- Sn3Y4Si5 (space group C2, no. 5): HSE conventional cell volume 549.4 Å³, number of formula units Z 2
- Al8In3CoSb12 (space group P1, no. 1): r2SCAN+rVV10 unit-cell volume 721.2 Å³, number of atoms in the cell 24
- ScGeS (space group P4/nmm, no. 129): r²SCAN unit cell volume 109.0 Å³, number of formula units Z 2
- RhGe (space group F-43m, no. 216): GGA-PBEsol unit cell volume 160.4 Å³, number of formula units Z 4
- Sn2SeTe (space group R-3m): GGA-PBEsol volume of the unit cell (hexagonal axes) 343.1 Å³, number of formula units Z 3, volume per atom 28.59 Å³
- Ir3OsRu4 (space group Cmmm, no. 65): GGA-PBE unit cell volume (16 atoms) 225.8 Å³, volume per atom 14.11 Å³
- MgGeN2 (space group R-3m, no. 166): r2SCAN+D3(BJ) unit cell volume (hexagonal axes, Z = 3) 111.3 Å³
- α-quartz SiO2 (space group P3121, no. 152): PET-MAD-S 1.6 (machine-learned potential) unit-cell volume (9 atoms) 113.8 Å³
- NiTlAsO4 (space group C2/c, no. 15): PBE+U volume of the conventional unit cell (Z = 8) 921.8 Å³
- AlZn2Zr5 (space group I4/mmm, no. 139): BEEF-vdW unit cell volume 319.8 Å³, number of formula units Z 2, volume per atom 19.99 Å³
- Mo4RuNb (space group Cmm2, no. 35): HSE cell volume 186.3 Å³, number of formula units Z 2, volume per atom 15.53 Å³
- RhCdAgF6 (space group P42nm, no. 102): r²SCAN unit cell volume 263.2 Å³, number of formula units Z 2